| Formula | Symmetry | Method | Result |
|---|---|---|---|
| triclinic OsHCl<sub>6</sub> | P-1 | r2SCAN+rVV10 shifted to the HSE06 gap | calculated absorption onset relative to the band gap 0.10 eV; absorption threshold for vertical transitions at α = 10 μm⁻¹ 2.32 eV; coefficient of direct absorption for 589 nm light 7.7 per μm; ideal solar cell efficiency for a 0.5 μm thick absorber with direct absorption only 23.8 % |
| tetragonal Ca<sub>2</sub>CdNSb | P4/mmm | PET-MAD-S 1.6 (machine-learned potential) | compression modulus 64 GPa |